LiTlS (P4/nmm, no. 129) by r2SCAN+rVV10 (remark: with spin-orbit coupling) => energy above competing phases 42 meV/atom
Pt2VO6 (C2/m, no. 12) by r2SCAN+U => energy above competing phases 35 meV/atom